DFT results

Compound	Symmetry	Case	Theory	Remark	Surface energy per unit area [J m-2]
Pt2PdGe4	R-3m	(11-20) facet, 9.9 Å thick film	PET-MAD-S 1.6 (machine-learned potential)	-	1.02
TaNbRe	I4mm	(001) facet	DFT-PBEsol	-	3.42
RuSbAs	P21/c	(100) facet, 10.8 Å thick film	DFT-PBEsol	-	1.28
RbBe(BF4)F2	Pm	(010) facet	DFT-r2SCAN	perhaps lowered by a distortion	0.22
Cd2In6Sn2AsP9	C2	(40-1) facet	r2SCAN+rVV10	-	0.89
MgHf2Ir3	P4/mmm	(110) surface, 6.7 Å film	DFT-PBEsol	-	2.03
eta carbide (Fe2C)	-	(101) facet	r2SCAN+rVV10	-	1.99
Zn5TeSe4	I-4m2	(100) surface	DFT-r2SCAN	-	0.39
Ca2CoPd2Si	C2/m	(100) facet, spin polarization neglected	DFT-PBEsol	-	1.18
CsBa2Cr2F11	I4/mmm	(001) facet, outermost layer a half layer of CsF, subsurface Cr	r2SCAN+U	-	0.53
Be3AlAsTe3	P3m1	(11-21) facet	r2SCAN+rVV10	may be polar	0.80
wurtzite AlN	-	(21-30) facet	DFT-r2SCAN	-	2.53
CaZrRuO6	P-31c	(0001) facet, outermost layer a half layer of Ca, subsurface 3 O	DFT-r2SCAN	-	0.62
Sc2In2GaN5	Immm	(010) facet, 6.8 Å thick film	optB88-vdW	doubtful: it includes the strain energy of another functional's geometry	1.05
Sc4Ru2ZnAl	P4/mmm	(111) surface	DFT-r2SCAN	-	1.67
ScHfSbO6	P312	(10-12) facet	DFT-r2SCAN	-	1.13
In2Al2AsSb3	P1	(010) facet, 6.6 Å thick film	DFT-HSE06	-	0.54
Ca3Ni2Ga9	Immm	(130) facet, spin polarization neglected	DFT-r2SCAN	-	0.99
MgRhSb	F-43m	(110) surface, 8.7 Å film	r2SCAN+SOC	doubtful: it includes the strain energy of another functional's geometry	1.01
Y2TaReB8	Pmc21	(112) facet	DFT-r2SCAN	may be polar	2.50
Rb2Zn3Se4	Ibam	(001) facet	DFT-r2SCAN	-	0.27
LiGe2Br5	Imm2	(031) surface	r2SCAN+rVV10	-	0.16
Mg3Ru(SO4)4	C2/m	(113) facet	DFT-r2SCAN	may be polar	0.77
anilite Cu7S4	-	(101) facet	r2SCAN+rVV10	-	0.48